Simulation summary

WBeN2 (P63mc, #186) by r2SCAN meta-GGA → ρ 10.35 g/cm³, decomposition energy (negative if stable) -92 meV atom⁻¹, cohesive energy (E_coh) 6.25 eV per atom